compound  space group  case  theory  remark  result
Ag4Au4Sn  I4/mmm  -  r²SCAN  -  shear elastic modulus 22.7 GPa; modulus of elasticity 63.8 GPa; Poisson's ratio σ 0.41; theoretical density 13.7 g/cm3; bulk modulus −V(∂P/∂V) 116 GPa; elastic anisotropy index Aᵁ 1.5
NiTiF6  #148  -  HSE  -  electronic dielectric constant 2.49; refractive index (RI) 1.58; birefringence 0.017; sub-bandgap reflectance 0.050; electronic polarizability volume 8.00 Å³ per formula unit
HfSnSe3  #62  -  r2SCAN+rVV10 and r2SCAN  -  Frohlich constant for electrons 1.75; e⁻ polaron binding energy 34 meV; polaronic electron mass 1.1 mₑ; Fröhlich α (holes) 1.32; polaron binding energy for holes 26 meV; hole-polaron mass m_pol 0.72 mₑ
ZnSnP14  #62  substitutional germanium on the phosphorus site (GeP), site 8d at 0.02 0.58 0.85  r2SCAN with HSE06 band edges  further charges may be stable  ε(0/-) − Ev 0.56 eV; Ec − ε(0/-) 1.33 eV